| formula | space group | theory | remark | result |
|---|---|---|---|---|
| Heusler Ru2TiSn | Fm-3m | optB88-vdW | - | unit cell volume 248.6 Å³; number of formula units Z 4 |
| AlIn3Sb4 | R3m | r2SCAN meta-GGA | - | unit cell volume (hexagonal axes) 808.9 Å³; number of atoms in the cell 24 |
| Rb2P3 | Fmmm | DFT (PBE) | - | unit cell volume 1325 Å³; number of formula units Z 8; volume per atom 33.13 Å³ |
| C4H5BrClN3 | P-1 | rVV10 | - | unit cell volume 330.3 Å³; number of atoms in the cell 28 |
| InTlAl3Sb5 | Imm2 | DFT-LDA | - | unit cell volume 614.5 Å³; number of formula units Z 2; volume per atom 30.73 Å³ |
| PtFe2Mn | P-6m2 | MACE-MPA-0 (machine-learned potential) | - | unit cell volume (4 atoms) 50.87 Å³ |
| SnS | Cmc21 | r2SCAN+rVV10 | - | unit cell volume (Z = 4) 197.4 Å³ |
| Pd3FeAg3O8 | C2/m | r2SCAN+U | - | unit cell volume 413.4 Å³; number of formula units Z 2 |
| Sn2HfSe6 | R-3 | rVV10 | - | unit cell volume (hexagonal axes, 27 atoms) 726.7 Å³ |
| ZnAgCr4Te4Se4 | Imm2 | r2SCAN meta-GGA | - | unit cell volume (28 atoms) 669.2 Å³; volume per atom 23.90 Å³ |
| LuPtAs | F-43m | r2SCAN meta-GGA | - | unit cell volume (12 atoms) 249.4 Å³ |
| BaTiO3 | Amm2 | rigid-ion Morse (force field) | doubtful | unit cell volume (10 atoms) 128.3 Å³ |